Computed values

Pnma GdScO3(001) on Ia-3 La2O3(110)
functional: r2SCAN+rVV10 with HSE06 band edges
remark: 4f levels left out
valence offset (film less substrate): -0.21 eV
conduction offset (film less substrate): 1.16 eV